Computed values

BiO11Sr2V3 (space group No. 2)
functional: DFT (r2SCAN)
dE_g/dP: 0.5 meV/GPa
calculated dE_g/d ln V: -0.03 eV
calculated dE_g^dir/d ln V: -0.04 eV
bulk modulus B: 68.8 GPa